Simulation summary

crystal; space group; method; remark; result
Sr₂CaMgO₄; I4̄m2; r2SCAN; -; "unit cell volume 232.7 Å³; number of formula units Z 2"
Cu₂Ge₂Te₃; P6₃/mmc; r2SCAN+rVV10; -; "unit cell volume 373.5 Å³; number of formula units Z 2; volume per atom 26.68 Å³"
Al₂VO₄; Imma; r2SCAN; -; "unit cell volume 267.4 Å³; number of atoms in the cell 28"
Rh3HgPbS2; R-3m; r2SCAN; -; "unit cell volume (hexagonal axes) 392.9 Å³; number of formula units Z 3"
Pb₃Zn₃S₄Te₂; P3m1; HSE06; -; unit cell volume (Z = 1) 350.4 Å³
Mg₂FePdGe₂; P4/nmm; r2SCAN; -; "unit cell volume 204.5 Å³; number of atoms in the cell 12"
Cs₂NaPuCl₆; I4/m; r2SCAN+U; -; "unit cell volume 647.4 Å³; number of atoms in the cell 20"
Cd₂BeBr₆; C2/c; r2SCAN+rVV10; -; unit cell volume (36 atoms) 1063 Å³
Rb₂SrMgSb₂; P4̄m2; r2SCAN; -; unit cell volume (6 atoms) 239.4 Å³
LuOs₃B₂; P6/mmm; r2SCAN; -; unit cell volume (Z = 1) 78.60 Å³
CuMoSe₄; P1̄; HISS; -; "unit cell volume 247.6 Å³; number of atoms in the cell 12; volume per atom 20.64 Å³"
Ba₂SeH₂; I4/mmm; r2SCAN; -; "unit cell volume 243.4 Å³; number of atoms in the cell 10"
cubic Li₃Bi; -; PBE; -; "unit cell volume 304.8 Å³; number of atoms in the cell 16"
PbGe₃Se₄; Cm; PBEsol; -; "unit cell volume (Z = 2) 379.7 Å³; volume per atom 23.73 Å³"
PrPdSn; Pnma; r2SCAN; -; "unit cell volume 287.2 Å³; number of atoms in the cell 12; volume per atom 23.93 Å³"
B2 CoZr; Pm3̄m; PBEsol; not the ground state; "unit cell volume 30.94 Å³; number of formula units Z 1"
NbCoSi2; P4/mmm; PBEsol; -; "unit cell volume (4 atoms) 51.62 Å³; volume per atom 12.90 Å³"
RbKS; Pnma; r2SCAN; -; unit cell volume (12 atoms) 390.0 Å³
CdZnSnO₄; Imma; PBEsol; -; "unit cell volume 353.5 Å³; number of atoms in the cell 28"
Mg₈Pt₄B; Fd3̄m; r2SCAN; -; unit cell volume (Z = 8) 1836 Å³
palladinite (PdO); -; PBEsol; -; "unit cell volume 49.16 Å³; number of atoms in the cell 4"
Ta₄GaInC₂; P6̄m2; r2SCAN; -; "unit cell volume 118.7 Å³; number of formula units Z 1"
CsCu₂I₃; Cmcm; revTPSS; -; unit cell volume (24 atoms) 846.0 Å³
Pd₂Si; P6̄2m; r2SCAN; -; unit cell volume (9 atoms) 126.9 Å³